| formula | space group | functional | result |
|---|---|---|---|
| L12 Mn3Ir | Pm-3m | B3LYP | unit-cell volume 60.96 Å³; number of atoms in the cell 4 |
| CsCuICl2 | I4/mcm | r2SCAN+rVV10 | unit-cell volume (20 atoms) 606.8 Å³; volume per atom 30.34 Å³ |
| Nb2AuAl | I4/mmm | HSE | unit-cell volume 133.2 Å³; number of atoms in the cell 8 |
| Sc4C2SSe | Amm2 | PET-OMAD-S (machine-learned potential) | unit-cell volume (16 atoms) 245.8 Å³ |
| CsTa3Te3 | P21/m | r2SCAN+rVV10 | unit-cell volume 429.7 Å³; number of formula units Z 2 |
| Ti3Pt4 | I4/mmm | GAM | unit-cell volume 225.1 Å³; number of formula units Z 2 |
| L12 LuAl3 | - | GGA-PBE | unit-cell volume 73.72 Å³; number of formula units Z 1; volume per atom 18.43 Å³ |
| MgPNS2 | P2_12_12_1 | r2SCAN+rVV10 | unit-cell volume 363.8 Å³; number of atoms in the cell 20; volume per atom 18.19 Å³ |